Calculated properties

Within DFT (r2SCAN), BaAl2C2 in I4/mmm is found to have a unit-cell volume of 155.8 Å³ and a number of formula units Z of 2.
Ca4SiBr4 in P-43m was studied in DFT (PBE), where its unit-cell volume (Z = 1) equals 324.9 Å³.
Within DFT (PBEsol), Cs3RbOBr2 in Immm is found to have a unit-cell volume (14 atoms) of 558.7 Å³.
Ba3HfSn2O9 in P4/mmm was studied in MACE-MPA-0 (machine-learned potential), where its unit-cell volume (Z = 1) equals 220.7 Å³.
HgSe in Cmc21 was studied in PET-OMat-S+D3(BJ) (machine-learned potential), where its unit-cell volume (Z = 4) equals 236.5 Å³.
Within optB88-vdW, TaMoZnPt in Pmmm is found to have a unit-cell volume of 62.98 Å³ and a number of atoms in the cell of 4.
Within hybrid DFT (HSE06), Fr4RbBr5 in Immm is found to have a unit-cell volume of 1014 Å³ and a number of formula units Z of 2.
N in R-3c was studied in DFT-LDA, where its unit-cell volume (hexagonal axes) equals 741.8 Å³, its number of atoms in the cell equals 48 and its volume per atom equals 15.45 Å³.
AlBSb2 in R3m was studied in DFT (r2SCAN), where its unit-cell volume (hexagonal axes) equals 285.9 Å³ and its number of formula units Z equals 3.
Within DFT (r2SCAN), HfZrRhCu in Amm2 is found to have a unit-cell volume (8 atoms) of 140.8 Å³.
MgAg2SnTe3Se in Cm was studied in DFT (r2SCAN), where its unit-cell volume equals 511.0 Å³, its number of atoms in the cell equals 16 and its volume per atom equals 31.94 Å³.
PdFe2Co in P3m1 was studied in MACE-MPA-0 (machine-learned potential), where its unit-cell volume (4 atoms) equals 51.72 Å³ and its volume per atom equals 12.93 Å³.